DFT results

V2Pb3O8 (R-3m) by r²SCAN → 6s-projected electron count per Pb site in the occupied bands 1.9, lead 6s band centre (filled states only, valence band top at zero) -5.41 eV, 6p-projected electron count per Pb site in the occupied bands 0.8, lead 6p band centre (filled states only, valence band top at zero) -3.37 eV, 3d-projected electron count per V site in the occupied bands 3.0, vanadium 3d band centre (filled states only, valence band top at zero) -3.14 eV
Ba5Sb4 (Cmce) by r²SCAN+rVV10 → 5p-projected electron count per Ba site in the occupied bands 6.0, barium 5p band centre (filled states only, valence band top at zero) -13.73 eV, 5s-projected electron count per Sb site in the occupied bands 1.8, antimony 5s band centre (filled states only, valence band top at zero) -8.28 eV, 5p-projected electron count per Sb site in the occupied bands 4.7, antimony 5p band centre (filled states only, valence band top at zero) -1.46 eV
Al4Pt13La6 (Im-3m) by r²SCAN → 3p-projected electron count per Al site in the occupied bands 2.1, DOS-weighted average of E − EF over occupied Al 3p states -3.80 eV
C20H13ClN2O3S (P-1) by r²SCAN+rVV10 → 2p-projected electron count per N site in the occupied bands 2.6, nitrogen 2p band centre (filled states only, valence band top at zero) -6.34 eV, 3p-projected electron count per S site in the occupied bands 3.9, sulfur 3p band centre (filled states only, valence band top at zero) -2.51 eV, 3p-projected electron count per Cl site in the occupied bands 5.1, chlorine 3p band centre (filled states only, valence band top at zero) -3.08 eV